Within r²SCAN+rVV10, CsCuO (Cmcm) (300 K) is found to have a median phonon MFP for thermal transport of 6.9 nm, a median v<sub>g</sub> (heat carriers) of 1.5 km/s and a τ<sub>median</sub> of heat-conducting phonons of 4.7 ps.